DFT results

BiCdO2Br (P21/m) by r2SCAN meta-GGA → unit-cell volume 202.7 Å³, number of atoms in the cell 10, volume per atom 20.27 Å³